TlP2 (space group P21/c); r2SCAN+rVV10; volume of the unit cell: 304.1 Å³; number of atoms in the cell: 12
ZnCd3Se4 (space group P-43m); PBE; volume of the unit cell: 224.8 Å³; number of formula units Z: 1
AlGa2Sb3 (space group P3m1); PBE; volume of the unit cell: 180.5 Å³; number of formula units Z: 1; volume per atom: 30.09 Å³
MoHf2 (space group P4/mmm); PBEsol; volume of the unit cell: 113.9 Å³; number of formula units Z: 2; volume per atom: 18.98 Å³